Formula	Symmetry	System	Functional	Result
NiCo5Pd2Ge4	Fmm2	-	SevenNet-0 (machine-learned potential)	lowest optical-branch frequency at the BZ center (negative for an imaginary mode) 31.66 cm^-1
Sn2Se3	R-3m	on the lattice of Sn2Te3	rVV10	lowest optical-branch frequency at the BZ center (negative for an imaginary mode) 31.72 cm^-1
NaAgO2	C2/c	-	PBEsol	lowest optical-branch frequency at the BZ center (negative for an imaginary mode) 109.7 cm^-1; average high-frequency dielectric constant 4.754; static refractive index n(0) averaged over directions 2.180
GeSc2STe3	R3m	+1% biaxial strain in the (0001) plane, other dimensions held	rVV10	lowest optical-branch frequency at the BZ center (negative for an imaginary mode) 31.79 cm^-1
W3TiRh2	Fmm2	-	PBEsol	lowest optical-branch frequency at the BZ center (negative for an imaginary mode) -29.39 cm^-1
B5N2P2As	I-4m2	-	r2SCAN	lowest optical-branch frequency at the BZ center (negative for an imaginary mode) 166.9 cm^-1
Ta2O5	Cmmm	+5.4% [100]/[010] shear strain	r2SCAN	lowest optical-branch frequency at the BZ center (negative for an imaginary mode) -27.19 cm^-1
Cu4PdCa5	P4/mmm	-	PET-OMAD-S (machine-learned potential)	lowest optical-branch frequency at the BZ center (negative for an imaginary mode) 44.08 cm^-1
K4TeSe	P4/mmm	on the lattice of Rb4TeSe	vdW-DF3-opt2	lowest optical-branch frequency at the BZ center (negative for an imaginary mode) 55.82 cm^-1
SnMgP2O8	C2/m	-	SevenNet-0 (machine-learned potential)	lowest optical-branch frequency at the BZ center (negative for an imaginary mode) 120.6 cm^-1
ZnLiCsO2	I-4m2	-	PBEsol	lowest optical-branch frequency at the BZ center (negative for an imaginary mode) 47.09 cm^-1; average high-frequency dielectric constant 3.967; static refractive index n(0) averaged over directions 1.992; extraordinary minus ordinary refractive index -0.042
ZnCdMgS3	R3m	-	PBEsol	lowest optical-branch frequency at the BZ center (negative for an imaginary mode) 43.68 cm^-1; average high-frequency dielectric constant 5.420; orientation-averaged phonon thermal conductivity at 300 K 8.379 W/m-K; phonon thermal conductivity perpendicular to the c-axis at 300 K 9.623 W/m-K; κ_L,c(300 K) 5.891 W/m-K; lattice thermal conductivity (κ_xx + κ_yy + κ_zz)/3 at 300 K with one isotope per element 8.681 W/m-K